First-principles data

With HSEsol, we obtain for Co5 Pt6 (Immm) (remark: doubtful: it relaxed to a cell whose proportions differ from the given one's by over 8%) a unit cell volume (22 atoms) of 311.2 Å³ and a volume per atom of 14.15 Å³.
With DFT (r2SCAN), we obtain for Au2 Pd8 Te1 (Immm) a unit cell volume (22 atoms) of 368.5 Å³.
Calculations on zinc germanium nitride (P-6m2) with DFT-LDA yield a volume of the conventional unit cell (Z = 1) of 48.84 Å³.
With r²SCAN+rVV10, we obtain for C$_{7}$H$_{5}$BrO$_{2}$ (P2$_{1}$/c) a unit cell volume (Z = 4) of 675.0 Å³ and a volume per atom of 11.25 Å³.
Calculations on Be1 Nb1 (Cmcm) with DFT (r2SCAN) yield a unit-cell volume of 106.4 Å³, a number of atoms in the cell of 8 and a volume per atom of 13.30 Å³.
With HSE12, we obtain for Be1 Mg5 Ni1 O8 (Immm) a unit cell volume of 271.3 Å³ and a number of formula units Z of 2.
Calculations on La3Li3Bi4 (I-43d) with DFT (PBEsol) yield a cell volume V of 1026 Å³, a number of formula units Z of 4 and a volume per atom of 25.65 Å³.
With DFT (PBE), we obtain for Mg2 O6 Ti1 Zr1 (P4/mmm) a cell volume (10 atoms) of 125.7 Å³.